With GFN1-xTB (tight binding), we obtain for the aluminum indium arsenide Al5InAs6 (P31m, No. 157) a transverse speed of sound in a polycrystal of 2.187 km/s and an elastic Debye temperature of 260.5 K. With r2SCAN meta-GGA, we obtain for the titanium vanadium gallium carbide TiV3Ga2C2 (P3m1, No. 156) a phonon energy below which half of the resistivity at 77 K lies of 18 meV. Calculations on RbCdIrI2Br2Cl2 (P1, No. 1) with BEEF-vdW yield an energy of formation of -1.0 eV per atom. With r2SCAN+rVV10, we obtain for cubic LiAlSi(100) with a tetragonal SnO(001) overlayer a work of separation of 0.55 J/m², a shortest distance across of 2.46 Å and an interface dipole of -0.69 eV. With BEEF-vdW, we obtain for a neutral missing Au atom in intermetallic Ba2AuZn3 (Fmmm, No. 69) (relative to the pure elements, supercell of 36 atoms) (remark: doubtful: it includes the strain energy of another functional's geometry) a defect formation energy of 1.7 eV. Calculations on Ca3NiMnO6 (R-3c) with r2SCAN+U and HSE06 yield a highest polar longitudinal frequency of 690 cm-1. Calculations on iron(III) oxychloride (Pmmn, No. 59) (temp. 300 K) with r2SCAN+U+rVV10 yield a median speed (heat carriers along the worst direction) of 1.8 km/s and a median lifetime (heat carriers along the worst direction) of 68 ps. Calculations on the strontium palladium oxide SrPdO3 (Cmcm, No. 63) with r2SCAN meta-GGA yield an elastic constant (C44) of 78.7 GPa, an elastic constant (C55) of 62.9 GPa and an elastic constant (C66) of 85.8 GPa. Calculations on C24H46Cl2P2Pt (P-1, No. 2) with r2SCAN+rVV10 yield a cohesive energy with spin-orbit coupling of 4.30 eV/atom. Calculations on BaRhSbO6 (P312, No. 149) with r2SCAN meta-GGA yield a largest spin moment within a sphere of 0.91 μB. Calculations on the Hf3Ge2/InP(100) interface with r2SCAN with HSE06 band edges (remark: this method failed its lab check) yield an electron barrier of 0.52 eV and a hole barrier of 0.81 eV. With HSE06 hybrid DFT, we obtain for Mg on Si's site next to Ti on Si's site in β-Si3N4 (P63/m) a binding energy (positive if they attract) (Mg_Si(0) + Ti_Si(0) → Mg_Si–Ti_Si(0)) of 0.63 eV, a binding energy (positive if they attract) (Mg_Si(-1) + Ti_Si(0) → Mg_Si–Ti_Si(-1)) of 0.10 eV and a binding energy (positive if they attract) (Mg_Si(-2) + Ti_Si(0) → Mg_Si–Ti_Si(-2)) of 0.18 eV.